Simulation summary

When HfPdSi (Pnma) is calculated with DFT (PBE), the cell volume V is 195.1 Å³ and the number of formula units Z is 4. When BaCaSn2O6 (I-42m) is calculated with DFT (PBEsol) (remark: doubtful), the unit cell volume is 265.7 Å³ and the number of formula units Z is 2. We ran MACE-MPA-0 (machine-learned potential) on Ba2Au3Sc3O8 (R32) and found that its cell volume (hexagonal axes, Z = 3) is 777.8 Å³. We ran r2SCAN meta-GGA on Nb2AuN (Cmcm) and found that its unit cell volume is 229.0 Å³ and its number of formula units Z is 4. We ran MACE-MPA-0 (machine-learned potential) on B5Al3N8 (P3m1) and found that its volume of the unit cell (16 atoms) is 122.9 Å³. When Ta2Cr (I4/mmm) is calculated with MACE-MPA-0 (machine-learned potential), the volume of the conventional unit cell (6 atoms) is 96.12 Å³. We ran r2SCAN meta-GGA on CoNi3Pt4 (R-3m) and found that its conventional cell volume (hexagonal axes) is 322.1 Å³ and its number of atoms in the cell is 24. We ran DFT (PBEsol) on Al3In2NAs3Sb (Cm) and found that its unit-cell volume is 449.4 Å³, its number of formula units Z is 2 and its volume per atom is 22.47 Å³.